Calculated properties

Within SevenNet-0+D3(BJ) (machine-learned potential), triclinic Bi$_{3}$AsO$_{7}$ in P-1 is found to have a volume of the unit cell (Z = 2) of 310.9 Å³ and a volume per atom of 14.13 Å³.
Zr4CoCuAs2 in Pm was studied in r2SCAN, where its volume of the unit cell (Z = 1) equals 143.0 Å³.
Within r2SCAN, orthorhombic ErRhSi in Pnma is found to have a volume of the unit cell (Z = 4) of 209.9 Å³.
hexagonal La$_{3}$AgSnSe$_{7}$ in P6$_{3}$ was studied in r2SCAN+rVV10, where its volume of the unit cell equals 637.0 Å³ and its number of formula units Z equals 2.
monoclinic Co$_{2}$RhPt in P2/m was studied in r2SCAN, where its volume of the unit cell equals 103.4 Å³ and its number of formula units Z equals 2.
Within PBEsol, BaCrSb2 in I4/mmm is found to have a volume of the unit cell (16 atoms) of 460.2 Å³.
rhombohedral Mg$_{3}$Co$_{7}$B$_{2}$ in R-3m was studied in r2SCAN, where its volume of the unit cell (hexagonal axes) equals 428.8 Å³ and its number of formula units Z equals 3.
Within r2SCAN, monoclinic KTbP$_{2}$O$_{7}$·2H$_{2}$O in P2$_{1}$/c is found to have a volume of the unit cell of 820.8 Å³ and a number of atoms in the cell of 68.
Within PBEsol, orthorhombic Zr$_{2}$Ir$_{3}$Pt$_{3}$ in Pmmm is found to have a volume of the unit cell of 124.2 Å³, a number of atoms in the cell of 8 and a volume per atom of 15.52 Å³.
Within BEEF-vdW, hexagonal VSn$_{2}$ in P6$_{4}$22 is found to have a volume of the unit cell (9 atoms) of 182.0 Å³.
Within r2SCAN+U, trigonal Co$_{2}$UO$_{6}$ in P-31m is found to have a volume of the unit cell (9 atoms) of 93.24 Å³.
Within r2SCAN, trigonal Ag$_{8}$Li in P-3m1 is found to have a volume of the unit cell of 153.5 Å³ and a number of formula units Z of 1.
Within HSE06, hexagonal ScGa$_{3}$O$_{3}$N$_{2}$ in P6$_{3}$/mmc is found to have a volume of the unit cell of 202.5 Å³ and a number of formula units Z of 2.
orthorhombic TiMo$_{3}$Si$_{2}$ in Fmm2 was studied in r2SCAN, where its volume of the unit cell (24 atoms) equals 349.9 Å³ and its volume per atom equals 14.58 Å³.
Within PBEsol, monoclinic Y$_{3}$Pt$_{2}$Cd$_{4}$ in C2/m is found to have a volume of the unit cell (Z = 2) of 400.3 Å³.
Within r2SCAN, hexagonal LaMn$_{6}$Ga$_{2}$Sn$_{4}$ in P6/mmm is found to have a volume of the unit cell (13 atoms) of 247.7 Å³.
Within PBEsol, CuAu-ordered InGaSb2 in P-4m2 is found to have a volume of the unit cell of 126.1 Å³ and a number of formula units Z of 1.
orthorhombic Al$_{4}$P$_{3}$Sb in Pmm2 was studied in GFN1-xTB (tight binding), where its volume of the unit cell equals 176.7 Å³ and its number of formula units Z equals 1.
Within revPBE, spinel Fe$_{2}$GeO$_{4}$ is found to have a volume of the unit cell of 617.1 Å³ and a number of formula units Z of 8.
rhombohedral CaRh$_{12}$B$_{6}$ in R-3m was studied in r2SCAN, where its volume of the unit cell (hexagonal axes) equals 714.2 Å³ and its number of formula units Z equals 3.
orthorhombic SrIrAl$_{4}$ in Pmma was studied in r2SCAN, where its volume of the unit cell equals 238.7 Å³, its number of atoms in the cell equals 12 and its volume per atom equals 19.89 Å³.
Within r2SCAN, monoclinic Y$_{4}$Co$_{3}$NiSn$_{2}$ in Cm is found to have a volume of the unit cell of 411.6 Å³ and a number of formula units Z of 2.
Within PET-OMat-S (machine-learned potential), Pd5Ni3 in Cmm2 is found to have a volume of the unit cell of 220.3 Å³ and a number of formula units Z of 2.
TaCrCo2B2 in P-62m was studied in PBE, where its volume of the unit cell (Z = 3) equals 181.6 Å³.